{"compound": "Pb3ZnSnTe5", "space_group": "R3m", "method": "r²SCAN", "volume of the conventional unit cell (hexagonal axes, Z = 3) [Å³]": 957.8}
{"compound": "Hf3As2S3", "space_group": "P-62m, #189", "method": "GGA-PBE", "conventional cell volume [Å³]": 164.6, "number of atoms in the cell": 8, "volume per atom [Å³]": 20.58}
{"compound": "chromium monosilicide", "space_group": "P213, #198", "method": "LAK", "volume of the unit cell [Å³]": 96.70, "number of formula units Z": 4}
{"compound": "LaRuGe2Si", "space_group": "I4mm, #107", "method": "r²SCAN", "unit-cell volume (10 atoms) [Å³]": 193.4}
{"compound": "antiperovskite La3AlN", "method": "PET-MAD-S 1.6 (machine-learned potential)", "unit-cell volume [Å³]": 130.4, "number of atoms in the cell": 5}
{"compound": "Pb7O4(BO3)Br3", "space_group": "C2/c, #15", "method": "r2SCAN+D4", "volume of the unit cell [Å³]": 3087, "number of atoms in the cell": 144}
{"compound": "YHfCu2In", "space_group": "P42/mnm", "method": "r²SCAN", "cell volume V [Å³]": 381.0, "number of formula units Z": 4, "volume per atom [Å³]": 19.05}
{"compound": "K3ReNCl5", "space_group": "P1, #1", "method": "rev-vdW-DF2", "conventional cell volume [Å³]": 258.7, "number of atoms in the cell": 10, "volume per atom [Å³]": 25.87}
{"compound": "w-boron nitride", "method": "r2SCAN+D3(BJ)", "unit cell volume (4 atoms) [Å³]": 23.39}
{"compound": "CsYRuH6", "space_group": "F-43m, #216", "method": "LDA", "volume of the unit cell [Å³]": 433.4, "number of atoms in the cell": 36}
{"compound": "In2AlGaO6", "space_group": "R3, #146", "method": "GGA-PBEsol", "unit cell volume (hexagonal axes, 30 atoms) [Å³]": 326.7}
{"compound": "ordered Ga0.4Al0.6P", "space_group": "R3m, #160", "method": "r²SCAN", "cell volume V (hexagonal axes) [Å³]": 611.6, "number of atoms in the cell": 30}
{"compound": "Mn2VS4", "space_group": "C2/m, #12", "method": "r²SCAN", "remark": "doubtful", "unit cell volume [Å³]": 248.3, "number of formula units Z": 2}
{"compound": "ReTi2S2Se4", "space_group": "P3m1", "method": "rev-vdW-DF2", "cell volume (Z = 1) [Å³]": 190.3}
{"compound": "InGaB2N4", "space_group": "I-42m, #121", "method": "PET-OMat-S (machine-learned potential)", "cell volume V (16 atoms) [Å³]": 150.2}
{"compound": "ordered Cs1.5K0.5S", "space_group": "P-4m2, #115", "method": "PET-OMAD-S (machine-learned potential)", "unit cell volume (6 atoms) [Å³]": 243.8}
{"compound": "beta-cobalt metal", "method": "revPBE", "unit-cell volume [Å³]": 44.39, "number of atoms in the cell": 4}
{"compound": "L12 Pt3Sn", "space_group": "Pm-3m", "method": "optB88-vdW", "volume of the unit cell (Z = 1) [Å³]": 67.95}
{"compound": "Sc2AsPO6", "space_group": "R3m, #160", "method": "r2SCAN+D3(BJ)-ATM", "volume of the conventional unit cell (hexagonal axes, 30 atoms) [Å³]": 426.9}
{"compound": "pyrite-type zinc dioxide", "method": "HSE06", "unit cell volume (12 atoms) [Å³]": 116.5}
{"compound": "SnGe2SiS8", "space_group": "P-4, #81", "method": "GGA-PBEsol", "unit-cell volume [Å³]": 288.1, "number of formula units Z": 1}
{"compound": "Mo3S4Te2", "space_group": "P3m1, #156", "method": "r2SCAN+D3(BJ)", "volume of the conventional unit cell [Å³]": 186.4, "number of formula units Z": 1, "volume per atom [Å³]": 20.71}
{"compound": "LaMnZn", "space_group": "P4/nmm", "method": "r²SCAN", "unit cell volume (6 atoms) [Å³]": 141.0}
{"compound": "BaY2Hf4Se12", "space_group": "C2/m, #12", "method": "r²SCAN", "unit cell volume (Z = 2) [Å³]": 1130, "volume per atom [Å³]": 29.75}
{"compound": "PdRhAg", "space_group": "P2/m, #10", "method": "BEEF-vdW", "cell volume (Z = 2) [Å³]": 96.34, "volume per atom [Å³]": 16.06}
{"compound": "ZnGe2P2", "space_group": "I41/amd, #141", "method": "r2SCAN+rVV10", "volume of the unit cell [Å³]": 407.2, "number of atoms in the cell": 20, "volume per atom [Å³]": 20.36}
{"compound": "KTP-type TlTiO(AsO4)", "method": "r2SCAN+U", "unit cell volume (Z = 8) [Å³]": 951.7}
{"compound": "InNbS2", "space_group": "P-6m2, #187", "method": "r²SCAN", "cell volume (4 atoms) [Å³]": 80.64}
{"compound": "CuIr2Al4", "space_group": "P4/mmm", "method": "GGA-PBEsol", "unit cell volume (Z = 2) [Å³]": 206.9}
{"compound": "Ni4GeSi3", "space_group": "R3, #146", "method": "PET-OMat-S (machine-learned potential)", "unit cell volume (hexagonal axes) [Å³]": 284.9, "number of formula units Z": 3}
{"compound": "Sr2LuBiO6", "space_group": "Fm-3m, #225", "method": "SevenNet-l3i5+D3(BJ) (machine-learned potential)", "cell volume (40 atoms) [Å³]": 600.1}
{"compound": "ordered ZnSe0.75S0.25", "space_group": "P-43m, #215", "method": "rev-vdW-DF2", "cell volume (8 atoms) [Å³]": 180.6}